BiP₂ [P2₁/m] / LDA / volume of the unit cell 131.2 Å³ / number of formula units Z 2
Fe2MnSi [Fm-3m] / revPBE+D3 / unit cell volume 168.3 Å³ / number of atoms in the cell 16
Tl31Cu(P2O7)8 [P3] / r²SCAN / unit cell volume 1754 Å³ / number of formula units Z 1
Ca₃GeO [Imma] / SevenNet-0 (machine-learned potential) / unit cell volume (20 atoms) 427.7 Å³
LiCu2BiS4 [I-42m] / SevenNet-0 (machine-learned potential) / volume of the unit cell 342.9 Å³ / number of atoms in the cell 16
CuAg₆Bi₂ [P6̄2m] / r²SCAN / cell volume V 183.0 Å³ / number of atoms in the cell 9
KAuS [Pmma] / r²SCAN / cell volume 167.4 Å³ / number of atoms in the cell 6
CaTa₂O₆ [Pnma] / r2SCANh / conventional cell volume 444.2 Å³ / number of atoms in the cell 36 / volume per atom 12.34 Å³
AuSi₄ [Ccce] / rSCAN / conventional cell volume 323.9 Å³ / number of formula units Z 4
CaCoPtSi2 [I-4m2] / PBEsol / cell volume V (10 atoms) 157.2 Å³ / volume per atom 15.72 Å³
GaAl3As2Sb2 [P-4m2] / PBEsol / cell volume 206.5 Å³ / number of formula units Z 1
La₆N₂TeI₂ [C2/m] / r2SCAN+rVV10 / unit cell volume (22 atoms) 621.1 Å³